DFT results

r²SCAN predicts that Ag3(SeO4)F in P-43m has a longitudinal piezoelectric e constant maximised over direction of 0.76 C/m², a max. longitudinal piezo coefficient d of 48.5 pC/N, a maximum shear piezoelectric coefficient d of 84.0 pC/N, a hydrostatic piezoelectric strain coefficient (magnitude) of 0.0 pC/N, a piezoelectric voltage constant g_33 maximized over crystal orientation of 355 mV m/N and a highest electromechanical coupling constant K² (thickness mode) of 7.9 %. r2SCAN+rVV10 and r2SCAN gives wurtzite CuI in P6_3mc a longitudinal piezoelectric e constant maximised over direction of 0.10 C/m², a max. longitudinal piezo coefficient d of 2.2 pC/N, a maximum shear piezoelectric coefficient d of 3.6 pC/N, a hydrostatic piezoelectric strain coefficient (magnitude) of 0.5 pC/N, a piezoelectric voltage constant g_33 maximized over crystal orientation of 36.1 mV m/N and a highest electromechanical coupling constant K² (thickness mode) of 0.2 %.